Computed values

We ran PBEsol+DMFT on the (001) surface of ZrCoGe (space group P4/nmm) (12.8 Å film) and found that its γ is 9.057 mJ/(mol K²). When InCd6Sr2 (space group P-3m1) (element: Sr) is calculated with PBEsol, harmonic, the top-to-bottom frequency ratio of the lowest-lying gap in the PBEsol phonon spectrum (1 when there is no gap) is 1, the ZPE (PBEsol) is 15.8 meV/atom, the S_vib (298 K, PBEsol) is 448.2 J/(mol K), the PBEsol strontium phonon band center is 91 cm-1, the Sr-sublattice mean force constant with the PBEsol functional is 46 N/m and the PBEsol rms displacement of Sr along one axis at 0 K is 0.049 Å. We ran r²SCAN+rVV10 on CsMnUS3 (space group Cmcm) and found that its energy above hull (E_hull) is 3 meV/atom, its cohesive energy E_c is 4.84 eV atom⁻¹, its Fermi-level density of states is 0.21 per eV per atom, its band value of the electronic specific heat coefficient is 2.94 mJ/(mol K²), its crystal density is 5.28 g/cm³ and its formation energy with SOC is -1.585 eV atom⁻¹. We ran r2SCAN meta-GGA on ZnNiFeTi (space group F-43m) and found that its energy above hull (E_hull) is 109 meV/atom, its cohesive energy E_c is 4.06 eV atom⁻¹, its Fermi-level density of states is 0.61 per eV per atom, its band value of the electronic specific heat coefficient is 5.72 mJ/(mol K²) and its crystal density is 7.54 g/cm³. We ran r²SCAN+rVV10 on Ca2LaBiN (space group P4/mmm) and found that its energy above hull (E_hull) is 59 meV/atom, its cohesive energy E_c is 4.38 eV atom⁻¹, its Fermi-level density of states is 0.45 per eV per atom, its band value of the electronic specific heat coefficient is 5.35 mJ/(mol K²), its crystal density is 6.02 g/cm³ and its formation energy with SOC is -1.166 eV atom⁻¹. When FeNi3Pd4 (space group C2/m) is calculated with r2SCAN meta-GGA, the energy above hull (E_hull) is 68 meV/atom, the cohesive energy E_c is 4.41 eV atom⁻¹, the Fermi-level density of states is 0.91 per eV per atom, the band value of the electronic specific heat coefficient is 17.20 mJ/(mol K²) and the crystal density is 10.41 g/cm³. We ran r²SCAN+U on Fe3CuNa3O8 (space group R-3m) and found that its energy above hull (E_hull) is 51 meV/atom, its Fermi-level density of states is 0.15 per eV per atom, its band value of the electronic specific heat coefficient is 5.2 mJ/(mol K²) and its crystal density is 4.29 g/cm³. We ran r²SCAN+U+rVV10 on V2Te2O7F2 (space group P-1) and found that its molar heat capacity at constant volume at 50 K is 42 J/(mol K), its molar heat capacity at constant volume at 100 K is 109 J/(mol K), its molar heat capacity at constant volume at 200 K is 199 J/(mol K), its molar heat capacity at constant volume at 298 K is 246 J/(mol K), its molar heat capacity at constant volume at 600 K is 298 J/(mol K) and its molar heat capacity at constant volume at 1000 K is 313 J/(mol K). When Ti2WCu (space group Fm-3m) is calculated with PBEsol+DMFT, the γ is 7.848 mJ/(mol K²). When Rh3Ru (space group P6_3/mmc) is calculated with PBEsol+DMFT, the γ is 17.176 mJ/(mol K²). Measurements on Rh0.75Ru0.25 (alloy, Fm-3m) find a Sommerfeld coefficient of 4.385 mJ/(mol K²) (low-temperature specific heat). We ran r2SCAN meta-GGA on YCu8Zn4 (space group I4/mmm) and found that its energy above hull (E_hull) is 43 meV/atom, its cohesive energy E_c is 3.31 eV atom⁻¹, its Fermi-level density of states is 0.33 per eV per atom, its band value of the electronic specific heat coefficient is 10.3 mJ/(mol K²) and its crystal density is 8.10 g/cm³. When Au5Ag2Mg (space group I4/mmm) is calculated with r2SCAN meta-GGA, the energy above hull (E_hull) is 2 meV/atom, the cohesive energy E_c is 3.31 eV atom⁻¹, the Fermi-level density of states is 0.28 per eV per atom, the band value of the electronic specific heat coefficient is 5.20 mJ/(mol K²), the crystal density is 14.69 g/cm³ and the formation energy with SOC is -0.246 eV atom⁻¹.